r2SCAN+rVV10 predicts that cubic YIr₂(100) deposited on orthorhombic CoAsS(010) (remark: this method failed a lab check: work of separation) has a work per unit area to separate the interface into two free surfaces of 2.58 J/m². r2SCAN meta-GGA predicts that a LaB₆/Si(110) stack has a specific interfacial energy of 1.46 J/m². r2SCAN with HSE06 band edges gives a C substitutional on O in Zn₂GaO₂N (space group Cmc2₁) (remark: further charges may be stable) an unpaired-spin count for q = +4 of 0.00, an unpaired-spin count for q = +2 of 0.00, an unpaired-spin count for q = 0 of 2 and an unpaired-spin count for q = -1 of 1. r2SCAN meta-GGA gives Pd8Cu2Au3 (space group P2/m) a (ρλ)_max (worst transport axis) of 18.8 ×10⁻¹⁶ Ω m². r2SCAN meta-GGA predicts that LiSr2RuO6 (space group I4/m) has an E_form of -2.08 eV per atom. r2SCAN+rVV10 gives FrHCl₆ (space group C2/m) a calculated bandgap of 2.68 eV. r2SCAN+U predicts that Mg₄Co₅Te₃O₁₈ (space group C2/c) has an absolute local spin moment on Co including SOC of 2.55 μB. r2SCAN meta-GGA predicts that Sr₂LaGe₆ (space group P6/mmm) has a Sr-site Vzz of -0.22 ×10²¹ V/m², a η of the EFG at Sr of 0.00, a Sr NQCC (absolute value) of 1.59 MHz, a highest pure quadrupole resonance frequency of strontium of 0.265 MHz, a La-site Vzz of -0.84 ×10²¹ V/m² and a η of the EFG at La of 0.00.